{"compound": "Cu3Ga4ScY2", "space_group": "P-4m2, No. 115", "method": "r2SCAN", "reflectance (450 nm) [%]": 46, "reflectance (550 nm) [%]": 61, "reflectance (633 nm) [%]": 61, "reflectance (650 nm) [%]": 61}
{"compound": "CoGe2Sm", "space_group": "Cmcm, No. 63", "method": "r2SCAN", "reflectance (450 nm) [%]": 41, "reflectance (550 nm) [%]": 39, "reflectance (633 nm) [%]": 41, "reflectance (650 nm) [%]": 42}
{"compound": "MgRhCuIn", "space_group": "F-43m", "method": "r2SCAN", "reflectance (450 nm) [%]": 35, "reflectance (550 nm) [%]": 47, "reflectance (633 nm) [%]": 55, "reflectance (650 nm) [%]": 57}
{"compound": "SrIrIn", "space_group": "C2/m", "method": "r2SCAN", "reflectance (450 nm) [%]": 48, "reflectance (550 nm) [%]": 48, "reflectance (633 nm) [%]": 49, "reflectance (650 nm) [%]": 47}
{"compound": "MgNbRhZn", "space_group": "F-43m, No. 216", "method": "r2SCAN", "reflectance (450 nm) [%]": 60, "reflectance (550 nm) [%]": 65, "reflectance (633 nm) [%]": 66, "reflectance (650 nm) [%]": 66}
{"compound": "Al2Ba", "space_group": "P6/mmm, No. 191", "method": "r2SCAN", "reflectance (450 nm) [%]": 48, "reflectance (550 nm) [%]": 37, "reflectance (633 nm) [%]": 22, "reflectance (650 nm) [%]": 21}
{"compound": "AuBe3Ir2", "space_group": "P4/mmm, No. 123", "method": "r2SCAN", "reflectance (450 nm) [%]": 46, "reflectance (550 nm) [%]": 40, "reflectance (633 nm) [%]": 51, "reflectance (650 nm) [%]": 54}
{"compound": "CeS", "space_group": "Fm-3m", "method": "r2SCAN", "reflectance (450 nm) [%]": 43, "reflectance (550 nm) [%]": 51, "reflectance (633 nm) [%]": 46, "reflectance (650 nm) [%]": 43}
{"compound": "DyP", "space_group": "Fm-3m, No. 225", "method": "r2SCAN", "reflectance (450 nm) [%]": 33, "reflectance (550 nm) [%]": 34, "reflectance (633 nm) [%]": 36, "reflectance (650 nm) [%]": 37}
{"compound": "P2Sc2Zr", "space_group": "P4/mbm, No. 127", "method": "r2SCAN", "reflectance (450 nm) [%]": 40, "reflectance (550 nm) [%]": 45, "reflectance (633 nm) [%]": 44, "reflectance (650 nm) [%]": 44}
{"compound": "La8SiSe4S3", "space_group": "R-3m", "method": "r2SCAN+rVV10", "reflectance (450 nm) [%]": 20, "reflectance (550 nm) [%]": 21, "reflectance (633 nm) [%]": 25, "reflectance (650 nm) [%]": 27}
{"compound": "Ag2AuMg3Y3", "space_group": "P-62m, No. 189", "method": "r2SCAN", "reflectance (450 nm) [%]": 55, "reflectance (550 nm) [%]": 67, "reflectance (633 nm) [%]": 66, "reflectance (650 nm) [%]": 65}
{"compound": "Pd4Te", "space_group": "Fdd2", "method": "r2SCAN", "reflectance (450 nm) [%]": 51, "reflectance (550 nm) [%]": 58, "reflectance (633 nm) [%]": 58, "reflectance (650 nm) [%]": 58}
{"compound": "AlPd2", "space_group": "Pnma, No. 62", "method": "r2SCAN", "reflectance (450 nm) [%]": 51, "reflectance (550 nm) [%]": 62, "reflectance (633 nm) [%]": 64, "reflectance (650 nm) [%]": 65}
{"compound": "PdGeTe", "space_group": "Pca21", "method": "r2SCAN", "reflectance (450 nm) [%]": 58, "reflectance (550 nm) [%]": 58, "reflectance (633 nm) [%]": 59, "reflectance (650 nm) [%]": 59}
{"compound": "Al3Ir2Sr2", "space_group": "C2/m, No. 12", "method": "r2SCAN", "reflectance (450 nm) [%]": 41, "reflectance (550 nm) [%]": 49, "reflectance (633 nm) [%]": 48, "reflectance (650 nm) [%]": 50}
{"compound": "PaHSeI", "space_group": "R3m", "method": "r2SCAN+rVV10", "reflectance (450 nm) [%]": 30, "reflectance (550 nm) [%]": 25, "reflectance (633 nm) [%]": 22, "reflectance (650 nm) [%]": 22}
{"compound": "Al3Pt4SnSr2", "space_group": "P-4m2, No. 115", "method": "r2SCAN", "reflectance (450 nm) [%]": 59, "reflectance (550 nm) [%]": 65, "reflectance (633 nm) [%]": 65, "reflectance (650 nm) [%]": 65}
{"compound": "Y2Ni3ZnGa4", "space_group": "P-4m2", "method": "r2SCAN", "reflectance (450 nm) [%]": 44, "reflectance (550 nm) [%]": 50, "reflectance (633 nm) [%]": 62, "reflectance (650 nm) [%]": 63}
{"compound": "MgPdSn3", "space_group": "C2/m", "method": "r2SCAN", "reflectance (450 nm) [%]": 68, "reflectance (550 nm) [%]": 70, "reflectance (633 nm) [%]": 69, "reflectance (650 nm) [%]": 68}
{"compound": "B6CaIr12", "space_group": "R-3m, No. 166", "method": "r2SCAN", "reflectance (450 nm) [%]": 56, "reflectance (550 nm) [%]": 56, "reflectance (633 nm) [%]": 58, "reflectance (650 nm) [%]": 58}
{"compound": "Bi4CaScY2", "space_group": "P2/m, No. 10", "method": "r2SCAN+rVV10", "reflectance (450 nm) [%]": 40, "reflectance (550 nm) [%]": 35, "reflectance (633 nm) [%]": 38, "reflectance (650 nm) [%]": 38}
{"compound": "BaSe8Zr4", "space_group": "R-3m, No. 166", "method": "r2SCAN+rVV10", "reflectance (450 nm) [%]": 22, "reflectance (550 nm) [%]": 37, "reflectance (633 nm) [%]": 30, "reflectance (650 nm) [%]": 29}
{"compound": "Te2Tm", "space_group": "P4/nmm, No. 129", "method": "r2SCAN+rVV10", "reflectance (450 nm) [%]": 34, "reflectance (550 nm) [%]": 25, "reflectance (633 nm) [%]": 30, "reflectance (650 nm) [%]": 31}